At the r2SCAN+D3(BJ)-ATM level, Y4AgZn (P4/mmm) shows a conventional cell volume (Z = 1) of 159.6 Å³.

According to r2SCAN, LiInS₂ (lithium indium sulfide) (No. 115) has a conventional cell volume of 90.73 Å³ and a number of atoms in the cell of 4.

At the r2SCAN level, Hf5TaW2C8 (P2/m) shows a conventional cell volume (Z = 1) of 186.6 Å³.

At the r2SCAN level, Mn₂₂GeC₆ (No. 2) shows a conventional cell volume of 311.8 Å³ and a number of formula units Z of 1.

According to LDA, Li₂CdPb (No. 225) has a conventional cell volume of 290.5 Å³, a number of atoms in the cell of 16 and a volume per atom of 18.15 Å³.

At the LDA level, Sn₂CGe (No. 160) shows a conventional cell volume (hexagonal axes) of 250.1 Å³ and a number of atoms in the cell of 12.

According to r2SCAN+U+rVV10, Ba₄ZnScOsMoO₁₂ (No. 123) has a conventional cell volume (20 atoms) of 267.0 Å³.

According to r2SCAN, BeCd₆SeTe₆ (No. 160) has a conventional cell volume (hexagonal axes, Z = 3) of 1374 Å³.

At the PBEsol level, BaCaLa₂O₅ (No. 71) shows a conventional cell volume of 303.4 Å³, a number of formula units Z of 2 and a volume per atom of 16.86 Å³.

At the PBEsol level, MgIn4GaO8 (R3m) shows a conventional cell volume (hexagonal axes, Z = 3) of 543.5 Å³.

According to r2SCAN, Mg₂Sb₂S₄BrCl (No. 8) has a conventional cell volume of 467.0 Å³, a number of formula units Z of 2 and a volume per atom of 23.35 Å³.

At the LDA level, Rb₂CaMgSb₂ (No. 115) shows a conventional cell volume of 206.5 Å³ and a number of atoms in the cell of 6.

At the PBEsol level, GaAl₄As₂Sb₃ (No. 119) shows a conventional cell volume of 530.2 Å³ and a number of formula units Z of 2.

According to PBEsol, SrBiI (I4/mmm) has a conventional cell volume (12 atoms) of 409.7 Å³ and a volume per atom of 34.14 Å³.

At the PET-OMAD-S+D3(BJ) (machine-learned potential) level, Cs₂GeClBr₅ (No. 107) shows a conventional cell volume (18 atoms) of 540.9 Å³ and a volume per atom of 30.05 Å³.

At the LDA level, α-PbO2-type germanium oxide shows a conventional cell volume of 110.3 Å³ and a number of formula units Z of 4.